DFT results

Ca₅Mn₃O₂₄Ti₅Y₃ (P1) by r2SCAN+U → electron DOS effective mass 1.4 mₑ, 300 K effective density of conduction-band states NC 4.1e+19 cm^-3, energy distance to the next-lowest conduction band with the same spin orientation 0.57 eV, energy distance to the bottom of the conduction band of opposite spin 0.48 eV, hole effective mass 1.5 mₑ, valence band DOS mass 2.5 mₑ
ordered ScTe₀.₅Se₀.₅ (P6₃/mmc) by r2SCAN → unscreened free-carrier plasma energy ħω_p 2.32 eV, smallest principal value of unscreened ħω_p 1.56 eV, first (lowest) plasmon energy 17.94 eV, LSPR quality factor −ε′/ε″ (λ = 633 nm) 0.51, solar absorptance αs (opaque) 49 %, light transmittance τv of a 10 nm layer 54 %
BaGeTe₄Tl₂ (P4̄2₁c) by r2SCAN → net magnetic moment μ 0.00 μB/atom
interface between Nb₅Te₄ and Si(110) by r2SCAN with HSE06 band edges (remark: this method failed its lab check) → n-type Schottky barrier 0.43 eV, p-type Schottky barrier 0.69 eV
Be₄Fe₅RuSi₆ (I4/mmm) by r2SCAN → formation enthalpy -0.27 eV/atom
MAX-phase niobium germanium carbide by r2SCAN → Nb 4d PDOS at EF (states/eV/Nb atom) 0.46, Ge 4s PDOS at EF (states/eV/Ge atom) 0.029, Ge 4p PDOS at EF (states/eV/Ge atom) 0.23, C 2p PDOS at EF (states/eV/C atom) 0.090
Al₄Ir₃La₂Zn (P4̄m2) by r2SCAN → Zn 3d orbital occupancy per atom 9.9, occupied Zn 3d band centre relative to EF -7.68 eV, Al 3p orbital occupancy per atom 2.2, occupied Al 3p band centre relative to EF -3.34 eV
Dy₂HfS₅ (Pnma) by r2SCAN → specific heat at constant volume at 298 K 0.275 J g⁻¹ K⁻¹
F₈K₂LaTl (P2/m) by r2SCAN → electron DOS effective mass 1.2 mₑ, 300 K effective density of conduction-band states NC 3.4e+19 cm^-3, spacing of the two lowest CBs 3.30 eV, hole effective mass 5.7 mₑ, valence band DOS mass 7.4 mₑ, valence band effective density of states Nv at room temperature 5e+20 cm^-3
Ag₂CdS₄Sn(100) slab (I4̄) by the study of adsorption in HSE06+D4 (starting from r2SCAN+rVV10's structures) → O* adsorption energy ΔE_ads (hybrid DFT, HSE06+D4) 1.93 eV, S* adsorption energy ΔE_ads (hybrid DFT, HSE06+D4) -0.05 eV, difference in adsorption energies ΔE_ads(O) − ΔE_ads(S) from D4-corrected HSE06 1.98 eV
Pnma Ca2SiO4(100) on Fm-3m RbBr(100), fit 2 by r2SCAN+rVV10 with HSE06 band edges → VBO (Ca₂SiO₄ relative to RbBr) 0.0386 eV, CBO (Ca₂SiO₄ relative to RbBr) 0.609 eV
Cr₃GaMn₂O₈ (R3̄m) by r2SCAN+U shifted to the HSE06 gap → refractive index at 589 nm (E ⊥ c) 2.12, refractive index for 589 nm light polarised parallel to the c-axis 2.11
AcF₂O₄Re (P1) by HSE06 → calculated direct band gap 5.83 eV, calculated Eg^SOC 5.67 eV, calculated min. direct gap (incl. SOC) 5.77 eV
AcCaMo₂O₈ (I4̄) by r2SCAN+U → distance to the convex hull 29 meV atom⁻¹, density ρ 5.74 g/cc, formation energy with SOC -2.734 eV/atom
IrRuSc₄ (P4/mmm) by r2SCAN → ⟨q_Bader⟩(Sc) 1.27 e, ⟨q_Bader⟩(Ru) -2.49 e, ⟨q_Bader⟩(Ir) -2.58 e
In₂Ir₂RhSnY₃ (Amm2) by r2SCAN → ωp 3.27 eV, rms band velocity at the Fermi level 3.73 ×10⁵ m/s, interconnect figure of merit ρλ 19.0 ×10⁻¹⁶ Ω m², min. plasma freq. 2.50 eV, highest plasma frequency ωp in any direction 4.34 eV, ρλ along the most favorable axis 11.7 ×10⁻¹⁶ Ω m²
Ca2Ir2Si (C2/c) by HSE06 + spin-orbit coupling → intrinsic Seebeck coefficient along the direction of highest electrical conductivity at room temperature -6 uV/K, intrinsic Seebeck coefficient along the direction of highest electrical conductivity at 600 K -12 uV/K, intrinsic Seebeck coefficient along the direction of highest electrical conductivity at 900 K -15 uV/K, S (undoped, second-best conducting axis, 300 K) 3 uV/K, S (undoped, second-best conducting axis, 600 K) 5 uV/K, S (undoped, second-best conducting axis, 900 K) 10 uV/K
bcc W(100)/6H SiC(101̄0) stack by r2SCAN+rVV10 with HSE06 band edges (remark: this method failed a lab check: a barrier's change between two metals on one substrate) → n-type Schottky barrier 1.50 eV, p-type Schottky barrier 1.41 eV
Ca2CdCl6 (C2/m) by HSE06 → calculated band gap 5.37 eV
Ca₂P₃Pa (C2/m) by r2SCAN → closest Pa–P contact distance 2.76 Å, closest Ca–P contact distance 2.87 Å
GaHf₂Te₄ (C2/m) by r2SCAN+rVV10 → second-order elastic constant C11 39.2 GPa, second-order elastic constant C12 17.2 GPa, second-order elastic constant C13 18.2 GPa, second-order elastic constant C22 78.2 GPa, second-order elastic constant C23 18.3 GPa, second-order elastic constant C33 69.9 GPa
A15 SnV₃ (Pm3̄n), Rh_Sn center, with 25% rhodium by r2SCAN+D3(BJ)-ATM → D(E) averaged from about 0.4 eV below to about 0.4 eV above EF 1.172 states/eV per atom
Al₂BCo₂La (P4/mmm) by r2SCAN → m(La) 0.04 μB, m(Co) 0.78 μB, m(B) -0.03 μB
La2Cu2Ga (C2/m), neutral La vacancy, 35-atom cell by WC → D(E) averaged from about 0.4 eV below to about 0.4 eV above EF 0.820 states/eV per atom
Ag₅BiY₆ (Immm) by r2SCAN (remark: metallic, and in good metals electrons carry most of the heat) → bulk/shear modulus ratio 2.74, longitudinal elastic wave velocity (vl) 3.78 km s⁻¹, S-wave velocity VS 1.87 km s⁻¹, average sound speed v_avg 2.10 km s⁻¹, Debye characteristic temperature 215 K, amorphous limit of the lattice thermal conductivity 0.49 W m⁻¹ K⁻¹
CsYI4 (C2/c) by r2SCAN+rVV10 shifted to the HSE06 gap → photon energy at which the direct absorption coefficient reaches 1 μm⁻¹ 4.11 eV, calculated optical absorption onset relative to Eg 0.16 eV, photon energy at which the direct absorption coefficient reaches 10 μm⁻¹ 4.28 eV, direct contribution to the absorption coefficient at 589 nm 0.00 per μm, ideal PCE at 0.5 μm absorber thickness (direct transitions only) 0.0 %
Ba₂FeO₆Zn (Fm3̄m) by r2SCAN+U → formation enthalpy -1.99 eV/atom
Ag₅Sr₂Zn₄ (Fmmm) by r2SCAN → spectral reflectance R(λ) at 450 nm 65 %, spectral reflectance R(λ) at 550 nm 77 %, spectral reflectance R(λ) at 633 nm 79 %, spectral reflectance R(λ) at 650 nm 78 %
AgCa₂LaSe₄ (P2/m), conduction electrons by HSE06 + spin-orbit coupling → peak thermoelectric power factor per relaxation time at room temperature 7.7 ×10¹⁰ W/(m K² s), peak thermoelectric power factor per relaxation time at 600 K 18 ×10¹⁰ W/(m K² s), peak thermoelectric power factor per relaxation time at 900 K 27 ×10¹⁰ W/(m K² s)
Cu₈O₁₆Pb₃ (P4̄) by r2SCAN → net magnetic moment μ 0.00 μB/atom
AuNi₄Tb (F4̄3m) by r2SCAN → C_abs/V of a small sphere in water (400–700 nm) 19 μm²/μm³, C_abs/V of a small sphere in water (700–1350 nm) 3.6 μm²/μm³
KI (potassium iodide) (Fm3̄m) by rev-vdW-DF2 → formation enthalpy -1.52 eV/atom [measured: formation enthalpy = -78.3 kcal/mol (NaCl type, 298 K)]